According to DFT-r2SCAN, A15 Mo$_3$Ir has a mean linear thermal expansion coefficient at 300 K of 7.233 10⁻⁶/K, a mean Grüneisen parameter at 300 K of 2.477, a heat capacity at constant pressure at 300 K of 99.36 J/(mol K) and an entropy at 298.15 K of 143.72 J/(mol K).
In experiments on VC (Fm-3m), the linear thermal expansion coefficient is 7.2 10⁻⁶/K (cubic face-centered, 293 to 2073 K), the heat capacity is 32.3 J/(mol K) (B1) and the standard entropy is 6.77 cal/(mol K) (298 K, nonstoichiometric compound). According to DFT-PBEsol, rocksalt vanadium carbide (VC) has a mean linear thermal expansion coefficient at 300 K of 6.244 10⁻⁶/K, a mean Grüneisen parameter at 300 K of 1.853, a heat capacity at constant pressure at 300 K of 35.40 J/(mol K) and an entropy at 298.15 K of 27.96 J/(mol K).
According to PET-OMAD-S (machine-learned potential), Y$_2$VPO$_8$ (I-4m2) has a mean linear thermal expansion coefficient at 300 K of 4.662 10⁻⁶/K, a thermal expansion coefficient across the c axis at 300 K of 4.036 10⁻⁶/K, a thermal expansion coefficient along the c axis at 300 K of 5.913 10⁻⁶/K, a mean Grüneisen parameter at 300 K of 0.775, a heat capacity at constant pressure at 300 K of 213.8 J/(mol K) and an entropy at 298.15 K of 212.4 J/(mol K).
According to DFT-PBEsol, ordered Al$_{0.25}$In$_{0.75}$P (Cm) has a mean linear thermal expansion coefficient at 300 K of 3.306 10⁻⁶/K, a mean Grüneisen parameter at 300 K of 0.460, a heat capacity at constant pressure at 300 K of 44.40 J/(mol K) and an entropy at 298.15 K of 59.62 J/(mol K).
According to DFT-PBEsol, CsCl-type PdIn has a mean linear thermal expansion coefficient at 300 K of 16.96 10⁻⁶/K, a mean Grüneisen parameter at 300 K of 2.930, a heat capacity at constant pressure at 300 K of 51.34 J/(mol K) and an entropy at 298.15 K of 88.94 J/(mol K).
At the DFT-r2SCAN level, PdPtAl$_4$ (P4/mmm) shows a mean linear thermal expansion coefficient at 300 K of 8.617 10⁻⁶/K, a mean Grüneisen parameter at 300 K of 1.532, a heat capacity at constant pressure at 300 K of 139.50 J/(mol K) and an entropy at 298.15 K of 172.98 J/(mol K).
At the DFT-PBEsol level, Ti4NiPt3Ge4 (P-43m) shows a mean linear thermal expansion coefficient at 300 K of 7.270 10⁻⁶/K, a mean Grüneisen parameter at 300 K of 1.571, a heat capacity at constant pressure at 300 K of 278.5 J/(mol K), an entropy at 298.15 K of 351.2 J/(mol K) and a birefringence (extraordinary less ordinary index) of 0.000.
At the DFT-PBEsol level, antifluorite sodium selenide (Na2Se) (Fm-3m) shows a mean linear thermal expansion coefficient at 300 K of 26.20 10⁻⁶/K, a mean Grüneisen parameter at 300 K of 1.312, a heat capacity at constant pressure at 300 K of 74.04 J/(mol K) and an entropy at 298.15 K of 110.97 J/(mol K).
According to DFT-PBEsol, LaAl (Pm-3m) has a mean linear thermal expansion coefficient at 300 K of 10.18 10⁻⁶/K, a mean Grüneisen parameter at 300 K of 1.108, a heat capacity at constant pressure at 300 K of 48.64 J/(mol K) and an entropy at 298.15 K of 77.68 J/(mol K).
Experimentally, MgTiO3 (R-3) has a linear thermal expansion coefficient of 9.2 10⁻⁶/K (313 to 673 K, commercial dielectric ceramic grade), a heat capacity of 91.19 J/(mol K) (298 K) and a standard entropy of 74.52 J/(mol K) (298 K). At the PET-OMAD-S (machine-learned potential) level, geikielite (magnesium titanate) (MgTiO3) shows a mean linear thermal expansion coefficient at 300 K of 8.655 10⁻⁶/K, a mean Grüneisen parameter at 300 K of 1.426, a heat capacity at constant pressure at 300 K of 93.65 J/(mol K) and an entropy at 298.15 K of 76.45 J/(mol K).
When ZrSi (phase not stated) is measured, the linear thermal expansion coefficient is 8.3 10⁻⁶/K. According to DFT-PBEsol, ZrSi (Fm-3m) has a mean linear thermal expansion coefficient at 300 K of 6.865 10⁻⁶/K, a mean Grüneisen parameter at 300 K of 1.297, a heat capacity at constant pressure at 300 K of 44.62 J/(mol K) and an entropy at 298.15 K of 50.14 J/(mol K).
When TiN (Fm-3m) is measured, the linear thermal expansion coefficient is 9.3 10⁻⁶/K (cubic), the heat capacity is 8.9 cal/(mol K) (298 K) and the standard entropy is 7.24 cal/(mol K) (NaCl type, 298 K). According to DFT-r2SCAN, rock-salt TiN (Fm-3m) has a mean linear thermal expansion coefficient at 300 K of 6.564 10⁻⁶/K, a mean Grüneisen parameter at 300 K of 1.799, a heat capacity at constant pressure at 300 K of 37.52 J/(mol K) and an entropy at 298.15 K of 29.98 J/(mol K).
At the DFT-PBEsol level, NbIr$_3$ (R-3m) shows a mean linear thermal expansion coefficient at 300 K of 6.030 10⁻⁶/K, a mean Grüneisen parameter at 300 K of 2.320, a heat capacity at constant pressure at 300 K of 97.12 J/(mol K) and an entropy at 298.15 K of 132.56 J/(mol K).
At the DFT-r2SCAN level, Ni$_2$PdSn (P4/mmm) shows a mean linear thermal expansion coefficient at 300 K of 12.44 10⁻⁶/K, a mean Grüneisen parameter at 300 K of 2.306, a heat capacity at constant pressure at 300 K of 98.68 J/(mol K) and an entropy at 298.15 K of 137.48 J/(mol K).
At the PET-OMAD-S (machine-learned potential) level, alpha-AgGaO2 (R-3m) shows a mean linear thermal expansion coefficient at 300 K of 8.367 10⁻⁶/K, a mean Grüneisen parameter at 300 K of 1.290, a heat capacity at constant pressure at 300 K of 81.04 J/(mol K) and an entropy at 298.15 K of 90.80 J/(mol K).
At the DFT-r2SCAN level, ZrSnO$_4$ (I4$_1$md) shows a mean linear thermal expansion coefficient at 300 K of 2.828 10⁻⁶/K, a mean Grüneisen parameter at 300 K of 0.698, a heat capacity at constant pressure at 300 K of 114.00 J/(mol K) and an entropy at 298.15 K of 109.50 J/(mol K).
At the DFT-r2SCAN level, Ti$_3$AlN$_4$ (Pm-3m) shows a mean linear thermal expansion coefficient at 300 K of 7.479 10⁻⁶/K, a mean Grüneisen parameter at 300 K of 1.958, a heat capacity at constant pressure at 300 K of 148.88 J/(mol K) and an entropy at 298.15 K of 118.56 J/(mol K).
According to PET-OMAD-S (machine-learned potential), Ag$_2$AlBSe$_4$ (I-4) has a mean linear thermal expansion coefficient at 300 K of 10.55 10⁻⁶/K, a mean Grüneisen parameter at 300 K of 1.250, a heat capacity at constant pressure at 300 K of 181.12 J/(mol K) and an entropy at 298.15 K of 279.92 J/(mol K).
According to PET-OMAD-S (machine-learned potential), chalcopyrite copper aluminum diselenide (CuAlSe2) (I-42d) has a mean linear thermal expansion coefficient at 300 K of 6.870 10⁻⁶/K, a mean Grüneisen parameter at 300 K of 0.806, a heat capacity at constant pressure at 300 K of 92.48 J/(mol K) and an entropy at 298.15 K of 136.96 J/(mol K).
At the DFT (LDA) level, Li$_2$Al$_2$SiGe (P-4m2) shows a mean linear thermal expansion coefficient at 300 K of 12.06 10⁻⁶/K, a mean Grüneisen parameter at 300 K of 1.148, a heat capacity at constant pressure at 300 K of 129.66 J/(mol K) and an entropy at 298.15 K of 132.12 J/(mol K).
Experiment gives TiAl3 (I4/mmm) a linear thermal expansion coefficient of 13.5 10⁻⁶/K. Experiment gives TiAl3 (γ, I4/mmm) a standard entropy of 94.6 J/(mol K) (298 K). Experiment gives TiAl3 (I4/mmm) a heat capacity of 98.38 J/(mol K) (298 K). At the DFT-r2SCAN level, L12 titanium trialuminide (TiAl3) (Pm-3m) shows a mean linear thermal expansion coefficient at 300 K of 10.67 10⁻⁶/K, a mean Grüneisen parameter at 300 K of 1.564, a heat capacity at constant pressure at 300 K of 89.96 J/(mol K) and an entropy at 298.15 K of 87.92 J/(mol K).
According to DFT-PBEsol, Al3InP4 (Cm) has a mean linear thermal expansion coefficient at 300 K of 2.638 10⁻⁶/K, a mean Grüneisen parameter at 300 K of 0.394, a heat capacity at constant pressure at 300 K of 169.60 J/(mol K) and an entropy at 298.15 K of 194.16 J/(mol K).
At the DFT-PBEsol level, chalcopyrite magnesium silicon arsenide (MgSiAs2) shows a mean linear thermal expansion coefficient at 300 K of 2.854 10⁻⁶/K, a mean Grüneisen parameter at 300 K of 0.334, a heat capacity at constant pressure at 300 K of 89.08 J/(mol K) and an entropy at 298.15 K of 118.96 J/(mol K).
At the DFT-PBEsol level, Cu$_2$TlGaSe$_4$ (I-4) shows a mean linear thermal expansion coefficient at 300 K of 7.636 10⁻⁶/K, a mean Grüneisen parameter at 300 K of 0.844, a heat capacity at constant pressure at 300 K of 192.00 J/(mol K) and an entropy at 298.15 K of 317.52 J/(mol K).